Simulation summary

| Compound | Symmetry | Case | Method | Remark | Result | measured |
|---|---|---|---|---|---|---|
| SnDyCsBr6 | #149 | - | HSE06 | 4f levels left out | calculated band gap 4.2 eV | - |
| Na2Te2O7 | Imma | - | r2SCAN | - | elastic constant (C44) 89.9 GPa; elastic constant (C55) 70.4 GPa; elastic constant (C66) 96.4 GPa | - |
| Na3BrCl2 | #164 | - | r2SCAN | - | r2SCAN gap without the coupling 5.06 eV | - |
| Rh3Ir4 | I4/mmm | - | r2SCAN | - | colour CIELAB (L*) 91; colour CIELAB (a*) -1; colour CIELAB (b*) 1; colour CIELAB (C*) 2 | - |
| Ga2PtLaGe | #107 | - | r2SCAN | - | interband ε2 (3 eV) 15; interband ε2 (5 eV) 8.4 | - |
| Pt2CuAl3 | P-3m1 | - | LDA | - | volume 14 Å³/atom | - |
| CaKF3 | #62 | vacant fluorine site (VF), site 4c at 0.47 0.25 0.58 | r2SCAN with HSE06 band edges | - | emission width at 300 K (hole capture at charge 0) 0.75 eV | - |
| V2Tl4O7 | #164 | - | r2SCAN | - | formation energy -1.9 eV/atom | - |
| C6H6CdN4O4 | #2 | - | r2SCAN+rVV10 and r2SCAN | - | strongest infrared line 3237 cm-1; strongest infrared line's intensity 2146 km/mol; total infrared intensity 10041 km/mol; highest polar longitudinal frequency 3675 cm-1 | - |
| WO3 | #109 | - | r2SCAN+U | - | calculated band gap 3.6 eV | WO3 (phase not stated): band gap = 2.8 eV (indirect, approximate) |
| KSb2 | #12 | electrons in the conduction band | HSE06+SOC | - | highest power factor over relaxation time (with a coefficient of at least 100 microvolt per K, 300 K) 3.7 ×10¹⁰ W/(m K² s); highest power factor over relaxation time (with a coefficient of at least 100 microvolt per K, 600 K) 28 ×10¹⁰ W/(m K² s) | - |
| Sn3SeS5 | #156 | +0.75% biaxial strain in the (0001) plane | rVV10 | - | volume 24 Å³/atom | - |
| chalcopyrite CdGeAs2 | - | -3.6% biaxial strain in the (100) plane | r2SCAN | - | lattice constant c 10.90 Å; density 5.701 g/cm³; mean distance to the nearest neighbour 2.468 Å; shortest distance from Cd to its first shell of neighbours 2.625 Å; longest distance from Cd to its first shell of neighbours 2.630 Å; strain normal to the (100) plane 3.699 % | unstrained CdGeAs2 (I-42d): density = 5.6 g/cm³ (crystalline state); unstrained CdGeAs2 (tetragonal, I-42d): a = 5.943, c = 11.217 Å |
| Ba2SeS | #166 | nitrogen replacing selenium (NSe), in the growth that favours it most | r2SCAN+rVV10 with HSE06 band edges | - | formation energy with Fermi level at valence band top (charge +1) 0.75 eV; formation energy with Fermi level at valence band top (charge 0) 1.61 eV; formation energy with Fermi level at valence band top (charge -1) 3.41 eV | - |
| Gd4SiS3 | I4/mmm | - | HSE06 | - | calculated band gap 0.0 eV | - |
| Sr5SeS4 | #12 | at 600 K | r2SCAN+rVV10 | - | frequency below which heat is carried (50%) 57 cm-1; frequency below which heat is carried (90%) 123 cm-1 | - |
| CrO (221) | #66 | top layer a half layer of Cr, then O, from the bulk band edges | r2SCAN+U | - | surface ionization energy 4.5 eV | - |
| Sc6C2NS2 | #12 | - | r2SCAN | - | permittivity at 633 nm (ε1) 9.4; permittivity at 633 nm (ε2) 7.4 | - |
| PtFe2Ba3O9 | #186 | - | r2SCAN+U | - | electron density of states mass 4.8 m_e; effective density of conduction states at 300 K 2.6e+20 per cm³; distance to the next conduction band of its spin 0.53 eV; hole mass 6.8 m_e; hole density of states mass 15 m_e; effective density of valence states at 300 K 1.4e+21 per cm³ | - |
| ZnPd2Y | #225 | - | r2SCAN-L | - | formation energy -0.7 eV/atom | - |
| CeMg | P4/mmm | (001) surface, ending in half a plane of Mg over Ce | r2SCAN | - | work function 3.4 eV | - |
| orthorhombic SrCO3 (101) on a rhombohedral Ga2O3 (01-12) substrate, coincidence cell 2 | - | - | r2SCAN+rVV10 | - | work of separation 1.12 J/m²; shortest distance across 2.00 Å; interface dipole -1.77 eV | - |
| HfB12 | Fm-3m | - | r2SCAN | - | superconducting temperature at other mu star (0.10) 7.8 K; superconducting temperature at other mu star (0.16) 5.1 K | - |
| Sr2NiPd3Ge4 | P-4m2 | - | r2SCAN | - | interband ε2 (0.5 eV) 44; interband ε2 (0.75 eV) 58; interband ε2 (1 eV) 37; interband ε2 (1.25 eV) 24; interband ε2 (1.5 eV) 17; interband ε2 (2 eV) 10 | - |
| melilite-type ZnSr2Si2O7 | - | zinc antisite on the strontium site (ZnSr) | r2SCAN with HSE06 band edges | - | unpaired electrons (charge +1) 1; unpaired electrons (charge 0) 0.00; unpaired electrons (charge -1) 1; unpaired electrons (charge -2) 0.00 | - |
| PmCmV2O8 | I-4m2 | - | HSE06 | 4f levels left out | calculated least direct gap 4.13 eV; calculated band gap with spin-orbit coupling 3.52 eV | - |
| Sn2RbCsBr6 | #155 | - | MS0 | - | volume 39 Å³/atom | - |
| SnIn2CoO6 | #146 | at 300 K | r2SCAN+U | - | frequency below which heat is carried in 100 nm grains (50%) 81 cm-1; frequency below which heat is carried in 100 nm grains (90%) 193 cm-1 | - |
| half-Heusler SnRhTa | - | - | r2SCAN | - | electrons per atom (filled shells, Sn 5p) 3.0; band centre from the valence band top (filled shells, Sn 5p) -2.62 eV | - |
| Ag8Mg2Sb | #12 | - | r2SCAN | - | elastic constant (C44) 37.8 GPa; elastic constant (C55) 12.9 GPa; elastic constant (C66) 42.4 GPa; elastic constant (C15) -11.6 GPa; elastic constant (C25) 5.4 GPa; elastic constant (C35) 6.4 GPa | - |
| YMg2Al | F-43m | - | r2SCAN | - | electrons per atom (filled shells, Y 4d) 2.8; band centre from the Fermi level (filled shells, Y 4d) -2.12 eV; electrons per atom (filled shells, Al 3p) 3.0; band centre from the Fermi level (filled shells, Al 3p) -2.55 eV | - |
| S-As glass (25 at.% As, balance S) | - | - | r2SCAN+rVV10 | a learned potential made the glass | mean Born charge (As) 1.70 e; mean Born charge (S) -0.57 e | - |